IrAgNiAl₉ (P4mm, #99); PBE; cell volume 182.6 Å³; number of atoms in the cell 12; volume per atom 15.22 Å³
Pb₂HfSnO₆ (Pmm2, #25); PBEsol; cell volume (Z = 1) 138.7 Å³
CFN (Pmmn, #59); rev-vdW-DF2; unit cell volume 101.7 Å³; number of formula units Z 2
SiC3O8 (C2); TM; conventional cell volume (Z = 2) 203.7 Å³; volume per atom 8.486 Å³